Formula  Space group  System  Functional  Remark  Result
Ti4NbCo  C2/m  -  r²SCAN  -  resistivity × MFP, worst axis 19.0 ×10⁻¹⁶ Ω m²; degree of spin polarization of the current -10 %
La5Si3N9  Cmce  (110) facet, terminated by half a layer of La4N4, with La beneath, from the bulk band edges  HSE  -  surface IP 2.92 eV
Ba4SrCa8  R-3m  (10-11) facet, terminated by half a layer of Ca, with Sr beneath  r²SCAN  -  workfunction 2.53 eV
SrRh3B2  P6/mmm  -  r²SCAN  -  absorption cross section per particle volume (C_abs/V) for a small sphere immersed in water, 400 to 700 nm 18 μm²/μm³; absorption cross section per particle volume (C_abs/V) for a small sphere immersed in water, 700 to 1350 nm 5.6 μm²/μm³
MnGaGe  P4/nmm  -  r²SCAN  -  averaged Mn self-IFC 111 N/m; averaged Ga self-IFC 86 N/m; averaged Ge self-IFC 113 N/m
CoZnGa  Pmmm  (111) facet  r²SCAN  -  workfunction 4.38 eV
LuCu2Si2  I4/mmm  (101) surface, ending in Cu over Si and, on the other side, ending in Lu over Cu  r²SCAN  -  average surface formation energy 1.81 J/m²; directionally averaged mean tensile surface stress f 0.7 N/m
Gd2Ni2Sn  Immm  -  GGA-PBEsol  -  density of states N(E) averaged over approximately EF ± 0.2 eV 0.717 states/eV per atom; spin polarisation near the Fermi level 26.30 %; highest spin moment of any atom 6.975 μ_B
Li2TlPuO6  R3  -  r²SCAN  -  me* (∥ ab) 1.3 m_e; electron effective mass along [001] 0.94 m_e
Rb4P21I  Cmcm  -  r²SCAN+rVV10  -  bulk-to-shear modulus ratio 1.59; longitudinal speed of sound 3.77 km/s; transverse elastic wave velocity vt 2.20 km/s; average acoustic velocity 2.44 km/s; Debye temperature 241 K; κ_min 0.50 W/m·K
Cs2RbSbBr6  P21/c  -  r²SCAN+rVV10  -  Cs-site Vzz -3.17 ×10²¹ V/m²; (Vxx − Vyy)/Vzz at the Cs site 0.36; magnitude of the Cs quadrupole coupling constant 0.263 MHz; Cs NQR frequency ν_NQR (highest line) 0.056 MHz; Rb-site Vzz 1.45 ×10²¹ V/m²; (Vxx − Vyy)/Vzz at the Rb site 0.84
Ce3YN4  Cmmm  -  r²SCAN  -  nearest-neighbour bond length d(Y–N) 2.48 Å; nearest-neighbour bond length d(Ce–N) 2.52 Å
TiNbO4  P-1  -  r²SCAN+U  -  mean local plus induced spin moment per Ti atom 1 μ_B
lanthanum dititanate  C2/m  -  r²SCAN  -  stiffness matrix element C11 187 GPa; stiffness matrix element C12 85.4 GPa; stiffness matrix element C13 92.4 GPa; stiffness matrix element C22 108 GPa; stiffness matrix element C23 77.6 GPa; stiffness matrix element C33 129 GPa
Ca8In2Si  Immm  -  r²SCAN  -  μ_0M_s 0.051 T; spin polarization P at the Fermi energy 23 %
MgRh2In  P4/mmm  -  r²SCAN  -  average Bader charge of Mg 1.60 e; average Bader charge of Rh -1.07 e; average Bader charge of In 0.54 e
Y6WO12  R-3  interstitial O, in the growth that favours it most  r²SCAN with HSE06 band edges  -  ΔHf (EF = E_VBM + Eg/2) 1.59 eV
NiHfTeO6  P-31c  -  r²SCAN+U  -  abs(m_spin) on Ni (SOC) 1.76 μ_B
NiSi2(110) [Fm-3m]/YScO3(100) [Pnma] interface  -  -  r²SCAN+rVV10 with HSE06 band edges  this method failed a lab check: a barrier's change between two metals on one substrate  electron barrier height 2.11 eV; hole barrier height 4.19 eV
CsU2O6  P-1  -  r²SCAN+U  -  magnetic moment per atom 0.03 μB per atom
CaGa2Ge2  P-3m1  -  r²SCAN  -  density of states at the Fermi energy 0.14 per eV per atom
Sc2PdGa8  P4/mmm  -  r²SCAN  -  unscreened plasma frequency 5.47 eV; r.m.s. Fermi speed 7.55 ×10⁵ m/s; ρ·λ 13.2 ×10⁻¹⁶ Ω m²; lowest plasma frequency ωp 3.88 eV; ωp,max 6.11 eV; electrical resistivity times electron mean free path (ρ·λ) for transport along the best axis 10.9 ×10⁻¹⁶ Ω m²
LaPt3Al6  P2_1/m  -  r²SCAN  -  Al 3p orbital occupancy per atom 2.1; aluminum 3p band centre (filled states only, Fermi level at zero) -3.62 eV
BaSn2Te3  Pmc2_1  119Sn Mössbauer spectrum  r²SCAN+rVV10  -  mean isomer shift δ with respect to CaSnO3 or SnO2 3.38 mm/s